Simulation summary

Within PBEsol, monoclinic indium orthotantalate (InTaO$_4$) (space group C2/m) is found to have a conventional cell volume of 342.5 Å³, a number of atoms in the cell of 24 and a volume per atom of 14.27 Å³.
Within r²SCAN+rVV10, tetragonal O$_5$Rb$_4$Tl$_4$Zn (space group I$\bar{4}$) is found to have a cell volume of 695.5 Å³ and a number of atoms in the cell of 28.
Within r2SCAN, trigonal ordered BeZnS$_{1.75}$Se$_{0.25}$ (space group P3m1) is found to have a conventional cell volume (16 atoms) of 277.6 Å³.
Within revPBE, cubic O$_6$PbSr$_2$Ti (space group Fm$\bar{3}$m) is found to have a unit cell volume (40 atoms) of 563.9 Å³ and a volume per atom of 14.10 Å³.
trigonal ordered BiTe$_{0.5}$S$_{0.5}$ (space group P3m1) was studied in r2SCAN, where its volume of the unit cell equals 389.6 Å³, its number of atoms in the cell equals 12 and its volume per atom equals 32.47 Å³.
Within PBE+D4, Cs2IBr (space group P4/mmm) is found to have a volume of the unit cell (4 atoms) of 214.3 Å³.
Within SevenNet-l3i5 (machine-learned potential), CsRb3Te2 (space group P-4m2) is found to have a cell volume V of 329.5 Å³ and a number of formula units Z of 1.
trigonal CSb$_2$Ti$_2$ (space group P$\bar{3}$m1) was studied in r2SCAN, where its unit cell volume (Z = 1) equals 95.30 Å³.
monoclinic CuMgZn (space group Pm) was studied in HISS, where its cell volume V equals 91.93 Å³ and its number of formula units Z equals 2.
Within r²SCAN+rVV10, rhombohedral AgCl$_6$Na$_2$Tl (space group R3) is found to have a unit cell volume (hexagonal axes) of 737.7 Å³ and a number of formula units Z of 3.
monoclinic Bi$_{15}$O$_{24}$Y (space group Pm) was studied in r2SCAN, where its volume of the unit cell equals 682.0 Å³ and its number of atoms in the cell equals 40.
Within HSE06, orthorhombic C$_2$CaRh$_2$ (space group Fddd) is found to have a unit-cell volume (40 atoms) of 537.0 Å³ and a volume per atom of 13.43 Å³.
orthorhombic TiW (space group Cmm2) was studied in PET-OMat-S (machine-learned potential), where its unit cell volume equals 262.0 Å³, its number of formula units Z equals 8 and its volume per atom equals 16.38 Å³.
rutile TaO2 (space group P42/mnm) was studied in MACE-MPA-0 (machine-learned potential), where its unit cell volume (Z = 2) equals 71.71 Å³.
In2GaPAs2 (space group I-4m2) was studied in PBE, where its volume of the conventional unit cell equals 318.9 Å³, its number of atoms in the cell equals 12 and its volume per atom equals 26.58 Å³.
Within r2SCAN, monoclinic silicon(IV) oxide (SiO$_2$) (space group C2) is found to have a unit cell volume (72 atoms) of 979.9 Å³.
tetragonal BiScSe (space group P4/nmm) was studied in r2SCAN, where its volume of the unit cell equals 150.2 Å³ and its number of atoms in the cell equals 6.
Within HSE06, tetragonal silicon monophosphide (SiP) (space group I4mm) is found to have a unit cell volume (Z = 2) of 63.10 Å³.
triclinic C$_{18}$H$_{12}$N$_6$NiS$_4$ (space group P$\bar{1}$) was studied in r²SCAN+rVV10, where its unit cell volume (Z = 1) equals 498.4 Å³ and its volume per atom equals 12.15 Å³.
As6WO12 (space group R-3) was studied in PET-OMat-S (machine-learned potential), where its cell volume (hexagonal axes, Z = 3) equals 1014 Å³.
orthorhombic Ba$_5$GaIr$_2$O$_{11}$ (space group Pnma) was studied in r2SCAN, where its conventional cell volume (Z = 4) equals 1220 Å³.
tetragonal Cu$_2$MgSe$_4$Si (space group I$\bar{4}$) was studied in r2SCAN, where its unit cell volume (16 atoms) equals 351.7 Å³ and its volume per atom equals 21.98 Å³.
Within r2SCAN, tetragonal KNi$_2$Sb$_2$ (space group I4/mmm) is found to have a conventional cell volume (Z = 2) of 235.9 Å³.
Within PBEsol, Pd5AuBi4 (space group Immm) is found to have a cell volume of 413.7 Å³, a number of atoms in the cell of 20 and a volume per atom of 20.68 Å³.
cubic Ca$_3$GaO (space group Pm$\bar{3}$m) was studied in r2SCAN, where its cell volume V (5 atoms) equals 108.5 Å³.
Within r2SCAN, cubic HfInRhRu (space group F$\bar{4}$3m) is found to have a cell volume (Z = 4) of 263.9 Å³ and a volume per atom of 16.50 Å³.
Within SevenNet-0 (machine-learned potential), monoclinic GeNi$_{10}$Sn (space group C2/m) is found to have a unit cell volume of 280.8 Å³ and a number of formula units Z of 2.
Within r2SCAN, orthorhombic Nb$_2$PtZr (space group Ama2) is found to have a unit-cell volume of 290.1 Å³ and a number of atoms in the cell of 16.
Within LDA, HfPdCuSi2 (space group I-4m2) is found to have a cell volume V (Z = 2) of 143.2 Å³.
Within r2SCAN, hexagonal Al$_3$RhSn$_2$Zr$_3$ (space group P$\bar{6}$2m) is found to have a unit cell volume of 174.3 Å³ and a number of formula units Z of 1.
tetragonal Ba$_3$O$_9$TaTi$_2$ (space group P4/mmm) was studied in SevenNet-0 (machine-learned potential), where its conventional cell volume equals 204.0 Å³ and its number of formula units Z equals 1.
tetragonal ordered Mg$_{0.25}$Cd$_{0.5}$Zn$_{0.25}$Pt (space group P4/mmm) was studied in r2SCAN, where its unit cell volume equals 126.7 Å³, its number of atoms in the cell equals 8 and its volume per atom equals 15.84 Å³.